r2SCAN+U gives Fe2O3 (space group P42/m) a volume of the unit cell of 318.2 Å³ and a number of formula units Z of 4. PET-OMat-S (machine-learned potential) predicts that Al3PAsSb (space group Cm) has a unit cell volume (12 atoms) of 294.8 Å³. r2SCAN gives Pd4ZnAl3 (space group R-3m) a volume of the unit cell (hexagonal axes) of 338.9 Å³ and a number of formula units Z of 3. PBEsol predicts that reidite (ZrSiO4) (space group I41/a) has a conventional cell volume of 234.6 Å³ and a number of formula units Z of 4. BLYP predicts that Ag7P (space group Fm-3m) has a conventional cell volume (32 atoms) of 611.9 Å³ and a volume per atom of 19.12 Å³. PBE gives Zn2Ta2O7 (space group C2/m) a cell volume of 306.9 Å³ and a number of atoms in the cell of 22. PBE gives Al8LaBa (space group Cmmm) a unit cell volume of 450.4 Å³ and a number of formula units Z of 2. PBEsol predicts that In3Au2Ni (space group P3m1) has a unit cell volume (Z = 1) of 121.3 Å³.